Calculated properties

Within DFT-r2SCAN, AlCrTaO6 in P42nm, #102 is found to have a volume of the conventional unit cell of 180.0 Å³ and a number of atoms in the cell of 18. Within DFT-PBEsol, RbAgCl2 in P4/nmm, #129 is found to have a volume of the conventional unit cell (8 atoms) of 228.9 Å³. Within DFT-r2SCAN, IrRhPt4Al8 in P2/m is found to have a volume of the conventional unit cell of 211.6 Å³ and a number of atoms in the cell of 14. Within r²SCAN+D3(BJ), SrCaTi2O6 in Imm2, #44 is found to have a volume of the conventional unit cell of 229.3 Å³, a number of formula units Z of 2 and a volume per atom of 11.46 Å³. Na2ThN2 in P-3m1, #164 was studied in r²SCAN+rVV10, where its volume of the conventional unit cell equals 78.10 Å³ and its number of formula units Z equals 1. CdAl4As4S in R3m, #160 was studied in DFT-r2SCAN, where its volume of the conventional unit cell (hexagonal axes, 30 atoms) equals 698.1 Å³. CsCl-type LiAg was studied in DFT-r2SCAN, where its volume of the conventional unit cell (Z = 1) equals 31.26 Å³. Ba4Zn2In in R-3m, #166 was studied in DFT-r2SCAN, where its volume of the conventional unit cell (hexagonal axes) equals 853.2 Å³, its number of formula units Z equals 3 and its volume per atom equals 40.63 Å³. Within DFT-r2SCAN, LaCo2Si in P63/mmc is found to have a volume of the conventional unit cell (8 atoms) of 148.2 Å³ and a volume per atom of 18.53 Å³. PrCuSb2 in P4/nmm, #129 was studied in DFT-r2SCAN, where its volume of the conventional unit cell (Z = 2) equals 194.7 Å³ and its volume per atom equals 24.34 Å³. Ni9Bi3As8 in R-3m, #166 was studied in DFT-r2SCAN, where its volume of the conventional unit cell (hexagonal axes) equals 990.0 Å³ and its number of atoms in the cell equals 60. Fe11Ga13O32 in P-1 was studied in r²SCAN+U, where its volume of the conventional unit cell (56 atoms) equals 588.0 Å³. TlMgCl3 in Pm-3m, #221 was studied in DFT-PBEsol, where its volume of the conventional unit cell (Z = 1) equals 120.1 Å³. Within DFT-PBE, NbFe6Ge6 in P6/mmm, #191 is found to have a volume of the conventional unit cell of 177.5 Å³, a number of formula units Z of 1 and a volume per atom of 13.65 Å³. IrB2 in Pmmn, #59 was studied in AM05, where its volume of the conventional unit cell equals 56.30 Å³ and its number of formula units Z equals 2. Within DFT-r2SCAN, Ni2Al5 in P63/mmc, #194 is found to have a volume of the conventional unit cell (Z = 4) of 388.4 Å³ and a volume per atom of 13.87 Å³. Ag4Cl2IBr in Ama2 was studied in DFT-HSE06, where its volume of the conventional unit cell equals 980.1 Å³ and its number of formula units Z equals 4. Th3PaC4 in P4/mmm, #123 was studied in r²SCAN+rVV10, where its volume of the conventional unit cell (8 atoms) equals 148.0 Å³. Ca2AuSn in P4/mmm, #123 was studied in DFT-r2SCAN, where its volume of the conventional unit cell equals 102.9 Å³ and its number of atoms in the cell equals 4. MnFeVO4 in P4122 was studied in r²SCAN+U, where its volume of the conventional unit cell (Z = 4) equals 306.9 Å³. Ba2Sc7Hf2In3C3O2 in P4mm, #99 was studied in DFT-r2SCAN, where its volume of the conventional unit cell (19 atoms) equals 385.3 Å³. β-MgCl2 in P-3m1 was studied in PBE+D3(BJ), where its volume of the conventional unit cell (3 atoms) equals 66.21 Å³ and its volume per atom equals 22.07 Å³. ScInGa2N4 in P2/m was studied in DFT-PBEsol, where its volume of the conventional unit cell (8 atoms) equals 84.91 Å³ and its volume per atom equals 10.61 Å³. Within EAM (force field), CoFe in Fd-3m, #227 is found to have a volume of the conventional unit cell of 361.4 Å³ and a number of atoms in the cell of 32. chalcopyrite AgInS2 was studied in r²SCANh, where its volume of the conventional unit cell (Z = 4) equals 393.0 Å³. Within SevenNet-0 (machine-learned potential), MnVInB2 in C2/m (remark: doubtful: it relaxed to a cell whose proportions differ from the given one's by over 8%) is found to have a volume of the conventional unit cell of 221.7 Å³ and a number of formula units Z of 4. Within DFT-PBEsol, Si5Ge6C in P3m1, #156 is found to have a volume of the conventional unit cell of 239.1 Å³, a number of atoms in the cell of 12 and a volume per atom of 19.93 Å³. Ba2SrTiSn2O9 in P-3m1, #164 was studied in DFT-PBEsol, where its volume of the conventional unit cell (Z = 1) equals 199.1 Å³. In2Ga3AlAs6 in C2, #5 was studied in DFT (LDA), where its volume of the conventional unit cell (24 atoms) equals 573.5 Å³. Within SevenNet-0 (machine-learned potential), InAl2GaS6 in Cm, #8 (remark: doubtful: it relaxed to a cell whose proportions differ from the given one's by over 8%) is found to have a volume of the conventional unit cell of 472.1 Å³ and a number of formula units Z of 2. Within DFT-r2SCAN, LiAgTaNbO6 in R3, #146 is found to have a volume of the conventional unit cell (hexagonal axes, 30 atoms) of 348.7 Å³. Within PBE+D3(BJ), Se in P3121, #152 is found to have a volume of the conventional unit cell (3 atoms) of 73.29 Å³.